intermetallic HfNb<sub>2</sub>Pt (space group P4<sub>2</sub>/mmc) (with the lattice vectors of TiNb<sub>2</sub>Pt) was studied in rSCAN, where its electronic DOS in a window of about ±0.2 eV centered on the Fermi energy equals 0.604 states/eV per atom. intermetallic Ni<sub>5</sub>Rh<sub>2</sub>Pt<sub>5</sub> (space group C2/m) was studied in DFT-r2SCAN, where its stiffness coefficient c<sub>11</sub> equals 341 GPa, its stiffness coefficient c<sub>12</sub> equals 194 GPa, its stiffness coefficient c<sub>13</sub> equals 174 GPa, its stiffness coefficient c<sub>22</sub> equals 308 GPa, its stiffness coefficient c<sub>23</sub> equals 200 GPa and its stiffness coefficient c<sub>33</sub> equals 326 GPa. the ZnGeAs<sub>2</sub>(100) [I-42d]/ZnSe(100) [F-43m] heterojunction, fit 2 was studied in DFT-HSE06 (remark: not checked against measurements), where its valence band offset ΔE<sub>v</sub> (positive if lower in ZnSe) equals 1.36 eV and its conduction band offset ΔE<sub>c</sub> (positive if lower in ZnSe) equals 0.06 eV. Zr<sub>4</sub>CO (space group P2/m) was studied in SevenNet-l3i5 (machine-learned potential), where its G<sub>VRH</sub> equals 60.24 GPa, its polycrystalline Young's modulus (Hill) equals 158.7 GPa, its ν<sub>H</sub> equals 0.317, its aggregate compressional wave velocity V<sub>P</sub> equals 5.821 km/s, its polycrystalline transverse sound velocity equals 3.014 km/s and its Θ<sub>D</sub> (elastic) equals 395.4 K. the potassium silver neptunium oxide K<sub>4</sub>AgNp<sub>3</sub>O<sub>12</sub> (space group Im-3m) was studied in r²SCAN+U, where its magnitude of the spin contribution to the silver magnetic moment in the presence of SOC equals 0.24 μ_B and its magnitude of the spin contribution to the neptunium magnetic moment in the presence of SOC equals 0.98 μ_B. Within r²SCAN+rVV10, the beryllium hafnium selenide BeHfSe<sub>2</sub> (space group P6<sub>3</sub>mc) is found to have a modulus of elasticity in shear of 59 GPa and a modulus of elasticity of 149 GPa. Y8NiSe3S4 (space group R-3m) was studied in DFT-HSE06, where its theoretical band-gap energy equals 0.00 eV. the Ta<sub>5</sub>B<sub>6</sub>/CdZnTe<sub>2</sub>(001) interface was studied in DFT-r2SCAN, where its interface energy equals 1.36 J m⁻². Within DFT-PBEsol, the hafnium titanium oxide HfTi<sub>2</sub>O<sub>6</sub> (space group Cm) is found to have a directional harmonic mean hole mass ⟨1/m<sub>h</sub>*⟩⁻¹ of 1.580 m0. Within r²SCAN+rVV10, intermetallic Sc<sub>3</sub>ZrBi<sub>4</sub> (space group Cmmm) is found to have a reflectance at a wavelength of 450 nm of 46 %, a reflectance at a wavelength of 550 nm of 46 %, a reflectance at a wavelength of 633 nm of 47 % and a reflectance at a wavelength of 650 nm of 47 %. intermetallic TiPd<sub>2</sub>Zn (space group I4/mmm) was studied in DFT-r2SCAN, where its unscreened Drude plasma energy equals 1.98 eV, its lowest bulk plasmon energy equals 11.85 eV, its fraction of incident sunlight absorbed by an opaque specimen equals 45 %, its visible light transmittance of a 10 nm film equals 20 %, its hyperbolic bandwidth equals 0.00 eV and its mean imaginary dielectric constant ε₂ due to interband transitions at wavelengths of 800 to 2500 nm equals 34. K<sub>3</sub>Rb<sub>2</sub>AuO<sub>2</sub>Te (space group P-4m2) was studied in DFT-HSE06, where its theoretical band-gap energy equals 2.41 eV. Within DFT-r2SCAN, Li3VO4 (space group Pmn21) is found to have a B<sub>0</sub> of 70 GPa. Within r²SCAN+rVV10, YF<sub>3</sub>(010) [Pnma] deposited on ZnGeP<sub>2</sub>(110) [I-42d] is found to have a work of separation W<sub>sep</sub> of 0.22 J m⁻², a minimum interfacial distance of 2.86 Å and an interface dipole potential of 0.15 eV. Within DFT-r2SCAN, Fe2Co2Al7 (space group C2/m) is found to have a stiffness coefficient c<sub>11</sub> of 262 GPa, a stiffness coefficient c<sub>12</sub> of 94.9 GPa, a stiffness coefficient c<sub>13</sub> of 80.8 GPa, a stiffness coefficient c<sub>22</sub> of 203 GPa, a stiffness coefficient c<sub>23</sub> of 87.5 GPa and a stiffness coefficient c<sub>33</sub> of 250 GPa. Within HSE06+D3, BiInO4 (space group Cmmm) is found to have a cell volume per atom of 12.9 Å³ per atom. Within DFT-r2SCAN, intermetallic La<sub>12</sub>MgAl<sub>3</sub> (space group P4/mmm) is found to have a theoretical band-gap energy of 0.00 eV. Within DFT-HSE06, intermetallic Ni<sub>6</sub>Ga<sub>2</sub>In (space group C2/m) is found to have an electronic DOS in a window of about ±0.2 eV centered on the Fermi energy of 0.412 states/eV per atom. CdZn<sub>4</sub>Se<sub>2</sub>Te<sub>3</sub> (space group R3m) (+2% [1-100] uniaxial strain) was studied in DFT-r2SCAN, where its strain-induced change in total energy equals 2.102 meV/atom and its uniaxial normal stress (compression negative) equals 1.230 GPa. the calcium nickel oxide CaNi<sub>4</sub>O<sub>8</sub> (space group R-3m) was studied in DFT-r2SCAN, where its theoretical direct gap E<sub>g</sub>^dir equals 0.31 eV. Within r²SCAN+SOC, Li3PrSb2 (lithium praseodymium antimonide) (space group P-3m1) (remark: The undoped crystal's own electrons and holes change the coefficient by 10 μV/K or more up to 10¹⁹ per cm³ at 300 K, up to 10²⁰ at 600 K and up to 10²⁰ at 900 K, and the second set's often at heavier doping and lower temperature too. Those values, of which some even have their sign reversed, hang on the overlap, and on giving electrons and holes the same relaxation time. r2SCAN can close a real gap. In the DFT code and without spin-orbit coupling, HSE06 gives these bands a gap of 0.07 eV) is found to have a thermoelectric power of the undoped crystal parallel to the a axis at room temperature of -87 uV/K, a thermoelectric power of the undoped crystal parallel to the a axis at 600 K of -87 uV/K, a thermoelectric power of the undoped crystal parallel to the a axis at 900 K of -79 uV/K, an intrinsic S<sub>cc</sub>(300 K) of 16 uV/K, an intrinsic S<sub>cc</sub>(600 K) of 34 uV/K and an intrinsic S<sub>cc</sub>(900 K) of 50 uV/K. Within DFT-r2SCAN, WAs2 (space group C2/m) (+0.5% biaxial strain in the (001) plane) is found to have a frequency of the lowest Γ-point optical mode (negative values denote imaginary frequencies) of 118.5 1/cm. the strontium iridium oxide Sr<sub>4</sub>Ir<sub>6</sub>O<sub>19</sub> (space group I23) was studied in DFT-r2SCAN, where its √⟨u²⟩ per Cartesian component for Sr at 0 K equals 0.045 Å, its √⟨u²⟩ per Cartesian component for Ir at 0 K equals 0.026 Å and its √⟨u²⟩ per Cartesian component for O at 0 K equals 0.056 Å. the titanium silicide Ti<sub>2</sub>Si (space group I4/mcm) (substrate: TiN(111)) was studied in DFT-r2SCAN, where its epitaxial strain on TiN(111) (best simple match) equals 5.4 % and its MCIA on TiN(111) (mismatch ≤ 2%) equals 116 Å². Within DFT-r2SCAN, the 121Sb Mössbauer effect in CsSb(AsO<sub>4</sub>)<sub>2</sub> (space group P-3) is found to have an antimony isomer shift referenced to InSb of 8.79 mm/s, a nuclear quadrupole coupling constant of antimony of 0.41 mm/s, an electric field gradient V<sub>zz</sub> at Sb of -0.93 ×10²¹ V/m² and an asymmetry parameter η of the Sb EFG tensor of 0.00. Within r²SCAN+rVV10, LiTeI<sub>4</sub> (space group Cccm) is found to have a formation energy from the elements of -0.52 eV per atom. Zr<sub>2</sub>Se(010) [Pnnm] deposited on NbIr(101) [P4/mmm] was studied in r²SCAN+rVV10, where its work of separation W<sub>sep</sub> equals 3.33 J m⁻², its minimum interfacial distance equals 2.42 Å and its work function difference (Zr<sub>2</sub>Se minus NbIr) equals -0.66 eV. Within DFT-r2SCAN, an In substitutional on Tl (InTl) in intermetallic YbPdTl (space group P31m) (substitution level 1/9) (remark: doubtful) is found to have an electronic DOS in a window of about ±0.4 eV centered on the Fermi energy of 3.774 states/eV per atom. the gold iridium fluoride AuIrF<sub>6</sub> (space group P-1) was studied in DFT-r2SCAN, where its stiffness coefficient c<sub>44</sub> equals 9.3 GPa, its stiffness coefficient c<sub>55</sub> equals 27.1 GPa, its stiffness coefficient c<sub>66</sub> equals 9.1 GPa, its stiffness coefficient c<sub>14</sub> equals -8.8 GPa, its stiffness coefficient c<sub>15</sub> equals 6.8 GPa and its stiffness coefficient c<sub>16</sub> equals -1.0 GPa. Within HSE06+SOC, AlAs0.1875Sb0.8125/GaAs0.3125Sb0.6875 on InAs(001) is found to have a conduction band offset ΔE<sub>c</sub> (positive if lower in AlAs<sub>0.1875</sub>Sb<sub>0.8125</sub>) of -0.650 eV, a valence band offset ΔE<sub>v</sub> (positive if lower in GaAs<sub>0.3125</sub>Sb<sub>0.6875</sub>) of -0.469 eV, a theoretical bandgap of AlAs<sub>0.1875</sub>Sb<sub>0.8125</sub> of 1.472 eV and a theoretical bandgap of GaAs<sub>0.3125</sub>Sb<sub>0.6875</sub> of 0.353 eV. Ga<sub>5</sub>PN<sub>2</sub>Sb<sub>2</sub> (space group R3m) was studied in PET-OMAD-S (machine-learned potential), where its G<sub>VRH</sub> equals 21.50 GPa, its polycrystalline Young's modulus (Hill) equals 58.67 GPa, its second-order elastic constant C<sub>11</sub> equals 89.75 GPa, its second-order elastic constant C<sub>12</sub> equals 60.02 GPa, its second-order elastic constant C<sub>13</sub> equals 54.21 GPa and its second-order elastic constant C<sub>33</sub> equals 145.2 GPa. the lithium calcium cobalt hydride LiCaCoH<sub>6</sub> (space group F-43m) ((110) biaxial strain, ε = -1%) was studied in MACE-MPA-0 (machine-learned potential), where its strain-induced change in total energy equals 0.531 meV/atom and its average in-plane stress (σ<sub>xx</sub> + σ<sub>yy</sub>)/2 (tensile > 0) equals -0.989 GPa.